Crystal; Method; Least vertical distance from the holes' band to the next, near its edge, in HSE06 [eV]
zinc-blende beryllium telluride; HSE06 hybrid DFT; 0.00